Simulation summary

elemental sulfur (C2/c) was studied in PBEsol+D3(BJ), where its conventional cell volume (8 atoms) equals 171.4 Å³.

Within r2SCAN+rVV10, VW4Se10 (R3m) is found to have a unit-cell volume (hexagonal axes) of 929.7 Å³ and a number of formula units Z of 3.

Within PBEsol, intermetallic Mg$_2$CoAl$_3$ (P6$_3$/mmc) is found to have a cell volume V (Z = 2) of 191.7 Å³ and a volume per atom of 15.97 Å³.

magnesium metaniobate (P4$_2$/mnm) was studied in r2SCAN, where its unit-cell volume equals 205.4 Å³ and its number of formula units Z equals 2.

Within r2SCAN, In3Ga8 (Immm) is found to have a unit cell volume (22 atoms) of 470.4 Å³.

Within HSEsol, the calcium silver selenide CaAg$_2$Se$_2$ (P-3m1) is found to have a conventional cell volume of 111.9 Å³ and a number of formula units Z of 1.

InGaPSb (P2221) was studied in r2SCAN, where its volume of the conventional unit cell equals 217.6 Å³ and its number of formula units Z equals 2.

Within r2SCAN, the strontium iron oxide Sr$_2$FeO$_3$ (Immm) is found to have a volume of the unit cell (Z = 2) of 179.0 Å³.

Within PBEsol, Co9Pd5 (P3m1) is found to have a unit-cell volume of 169.3 Å³ and a number of formula units Z of 1.

Within PBE+U, GeMnAlO$_4$ (Pnma) is found to have a unit cell volume (28 atoms) of 330.7 Å³.

Al4Se3SCl4 (P1) was studied in HSE06+D3, where its volume of the unit cell (12 atoms) equals 325.3 Å³ and its volume per atom equals 27.11 Å³.

Within r2SCAN+rVV10, Y8Ru2CoNi (P422) is found to have a volume of the unit cell (Z = 1) of 285.1 Å³.

Within TM, Ca$_2$AuO$_2$Cl (R-3m) is found to have a unit cell volume (hexagonal axes, Z = 3) of 339.4 Å³.

Within LDA, Mo$_4$S$_2$Se$_5$Te (P3m1) is found to have a unit cell volume of 234.1 Å³ and a number of formula units Z of 1.

the barium lanthanum germanide Ba$_3$La$_2$Ge$_3$ (P6$_3$/mcm) was studied in PBE, where its volume of the conventional unit cell equals 564.8 Å³, its number of formula units Z equals 2 and its volume per atom equals 35.30 Å³.

Within r2SCAN, samarium oxysulfide (P-3m1) is found to have a unit-cell volume (5 atoms) of 88.75 Å³ and a volume per atom of 17.75 Å³.

Within r2SCAN, the silver nickel oxide AgNi$_2$O$_4$ (P2/m) is found to have a conventional cell volume (Z = 1) of 82.39 Å³ and a volume per atom of 11.77 Å³.

intermetallic ScRuPtSn (I-4m2) was studied in PET-MAD-S 1.6 (machine-learned potential), where its cell volume (8 atoms) equals 134.3 Å³.

Within r2SCAN, the calcium iron hydride CaFeH$_3$ (Pm-3m) is found to have a cell volume of 42.81 Å³ and a number of atoms in the cell of 5.

Within SevenNet-l3i5 (machine-learned potential), Zr$_3$Te$_2$S (R32) is found to have a unit cell volume (hexagonal axes, Z = 3) of 404.7 Å³.

Within r2SCAN, Ba2ZrReO6 (P-6m2) is found to have a cell volume V (Z = 2) of 296.2 Å³.

Within r2SCAN, the cobalt aluminum silicide CoAlSi (Pnma) is found to have a unit cell volume (12 atoms) of 159.5 Å³ and a volume per atom of 13.29 Å³.

Within rigid-ion Morse (force field), Zr$_3$SiO$_8$ (P2/m) is found to have a conventional cell volume of 139.9 Å³, a number of atoms in the cell of 12 and a volume per atom of 11.66 Å³.

intermetallic Cu$_2$In (Amm2) was studied in vdW-DF, where its volume of the conventional unit cell (12 atoms) equals 206.5 Å³.

Within LDA, PdRh2O4 (Fd-3m) is found to have a volume of the unit cell (56 atoms) of 632.5 Å³.

Within PBEsol, the hafnium molybdenum oxide HfMoO$_5$ (C2/c) (remark: doubtful: it relaxed to a cell whose proportions differ from the given one's by over 8%) is found to have a volume of the unit cell (28 atoms) of 476.8 Å³.

intermetallic PdPt$_3$Pb$_4$ (P6$_3$/mmc) was studied in r2SCAN, where its unit-cell volume (16 atoms) equals 355.8 Å³ and its volume per atom equals 22.24 Å³.

intermetallic Li$_2$AuSn (F-43m) was studied in SCAN, where its unit cell volume equals 261.9 Å³ and its number of atoms in the cell equals 16.

Pt$_3$VSe$_2$Te$_6$ (P3m1) was studied in LDA (remark: doubtful), where its conventional cell volume (12 atoms) equals 272.8 Å³ and its volume per atom equals 22.73 Å³.

Mg4Pd3Pt2 (P-3m1) was studied in r2SCAN, where its cell volume equals 139.7 Å³ and its number of formula units Z equals 1.

Within r2SCAN, La$_2$Ag$_2$SiGa (P3m1) is found to have a unit cell volume (Z = 1) of 145.5 Å³.

Within r2SCAN, the lithium calcium arsenide LiCaAs (P4/nmm) is found to have a volume of the unit cell of 170.2 Å³ and a number of formula units Z of 2.